Q: What does DFT-r2SCAN give for AuGaSn (space group No. 36)?
A: The energy above the hull (EAH) is 71 meV/atom, the cohesive energy of the solid is 3.27 eV per atom, the DOS at the Fermi level is 0.29 per eV per atom, the γ$_{bare}$ is 2.07 mJ/(mol K²), the theoretical density is 10.04 g/cm^3 and the ΔE$_{f}$ with SOC is -0.108 eV per atom.

Task: estimate the DFT-r2SCAN result for CrPt$_{2}$ (space group No. 139).
Answer: energy above the hull (EAH) 0.0 meV/atom, cohesive energy of the solid 5.36 eV per atom, DOS at the Fermi level 0.56 per eV per atom, γ$_{bare}$ 3.93 mJ/(mol K²), theoretical density 16.83 g/cm^3 and ΔE$_{f}$ with SOC -0.393 eV per atom

Task: estimate the PET-MAD, harmonic, on a structure that the potential relaxed and DFT didn't result for Y2Te2S (space group C2/m).
Answer: upper-to-lower edge frequency ratio of the lowest phonon band gap (machine-learning potential, 1 if no gap) 1.11, ZPE (MLIP) 25.1 meV/atom and harmonic lattice entropy at 298 K from ML force field phonons 201.0 J/(mol K)

Task: estimate the DFT-r2SCAN result for Zr3Fe7ZnAl (space group R3m).
Answer: energy above the hull (EAH) 60 meV/atom, cohesive energy of the solid 4.74 eV per atom, DOS at the Fermi level 0.46 per eV per atom, γ$_{bare}$ 12.8 mJ/(mol K²) and theoretical density 7.28 g/cm^3

Task: estimate the hybrid HSE06, quasi-harmonic to first order, at constant pressure, with the electrons' part, if any result for ZnWN$_{2}$ (space group No. 160).
Answer: C$_{p}$(300 K) from HSE06 72.8 J/(mol K)

Q: What does DFT-r2SCAN give for GdRuGa$_{3}$ (space group No. 221)?
A: The energy above the hull (EAH) is 17 meV/atom, the cohesive energy of the solid is 4.37 eV per atom, the DOS at the Fermi level is 0.36 per eV per atom, the γ$_{bare}$ is 4.20 mJ/(mol K²) and the theoretical density is 8.82 g/cm^3.

Q: What does r2SCAN+rVV10 give for InSnSbS (space group No. 160)?
A: The energy above the hull (EAH) is 116 meV/atom, the cohesive energy of the solid is 3.25 eV per atom, the DOS at the Fermi level is 0.007 per eV per atom, the γ$_{bare}$ is 0.068 mJ/(mol K²), the theoretical density is 5.33 g/cm^3 and the ΔE$_{f}$ with SOC is -0.252 eV per atom.

Q: What does DFT-r2SCAN give for CaSn$_{3}$S$_{4}$ (space group No. 65)?
A: The energy above the hull (EAH) is 95 meV/atom, the cohesive energy of the solid is 3.85 eV per atom, the DOS at the Fermi level is 0.003 per eV per atom, the γ$_{bare}$ is 0.064 mJ/(mol K²), the theoretical density is 4.46 g/cm^3 and the ΔE$_{f}$ with SOC is -0.876 eV per atom.

Task: estimate the PBEsol+DMFT result for Ti$_{8}$Fe$_{6}$IrPt (space group No. 139).
Answer: electronic specific heat coefficient 39.26 mJ/(mol K²)

Task: estimate the r2SCAN+U result for Cu3TiF8 (space group C222).
Answer: energy above the hull (EAH) 148 meV/atom, DOS at the Fermi level 0.45 per eV per atom, γ$_{bare}$ 12.7 mJ/(mol K²) and theoretical density 3.92 g/cm^3

Task: estimate the DFT-r2SCAN result for V2Mn4Ga3 (space group P-3m1).
Answer: energy above the hull (EAH) 43 meV/atom, cohesive energy of the solid 3.68 eV per atom, DOS at the Fermi level 0.47 per eV per atom, γ$_{bare}$ 9.99 mJ/(mol K²) and theoretical density 6.96 g/cm^3

Q: What does DFT-r2SCAN give for Mg3ZrIn4 (space group I4/mmm)?
A: The energy above the hull (EAH) is 64 meV/atom, the cohesive energy of the solid is 2.74 eV per atom, the DOS at the Fermi level is 0.42 per eV per atom, the γ$_{bare}$ is 7.92 mJ/(mol K²) and the theoretical density is 5.88 g/cm^3.